Q: What does DFT-PBEsol give for luzonite-type Ga3InN4?
A: The cell volume V is 98.58 Å³ and the number of formula units Z is 1.

Q: What does DFT (r2SCAN) give for CrPdO4 (No. 74)?
A: The unit-cell volume is 292.8 Å³ and the number of formula units Z is 4.

Q: What does rMS-RPBEl give for Al5Ru2Ti (No. 47)?
A: The unit-cell volume is 116.3 Å³ and the number of formula units Z is 1.

Task: estimate the rigid-ion Morse (force field) result for Zn3MgO4 (No. 9).
Answer: volume of the conventional unit cell 375.5 Å³ and number of formula units Z 4

Q: What does MACE-MPA-0 (machine-learned potential) give for copper zinc silicon selenide (No. 121)?
A: The unit cell volume is 350.4 Å³, the number of formula units Z is 2 and the volume per atom is 21.90 Å³.

Task: estimate the DFT (r2SCAN) result for In2SbAsS6Se2 (No. 1).
Answer: conventional cell volume (12 atoms) 342.6 Å³

Q: What does r²SCAN+SOC give for PtNb8 (No. 69)?
A: The unit-cell volume (Z = 4) is 632.5 Å³.

Q: What does r²SCAN+U give for CuCrF6 (P2221)?
A: The volume of the conventional unit cell (16 atoms) is 169.1 Å³.

Q: What does DFT (r2SCAN) give for Si16C17 (P31m)?
A: The volume of the conventional unit cell is 672.5 Å³, the number of atoms in the cell is 66 and the volume per atom is 10.19 Å³.

Task: estimate the r²SCAN+rVV10 result for PaK3Cl7 (No. 8).
Answer: cell volume (Z = 2) 677.4 Å³

Task: estimate the HSE06+D3 result for NaHSe (P4/nmm).
Answer: volume of the unit cell (6 atoms) 130.3 Å³

Q: What does DFT (r2SCAN) give for ZnCl2 (Fd-3m)?
A: The volume of the unit cell (Z = 16) is 1030 Å³.

Task: estimate the DFT-PBEsol result for MnCoFe (No. 62).
Answer: cell volume (Z = 4) 119.3 Å³

Task: estimate the DFT-PBEsol result for ThSi2-type erbium disilicide.
Answer: unit-cell volume 217.0 Å³ and number of formula units Z 4

Q: What does hybrid DFT (HSE06) give for Hf2CdHgO6 (No. 146)?
A: The cell volume (hexagonal axes, 30 atoms) is 403.5 Å³.

Task: estimate the PET-OMat-S (machine-learned potential) result for Al3Rh2 (No. 164).
Answer: volume of the conventional unit cell (5 atoms) 78.05 Å³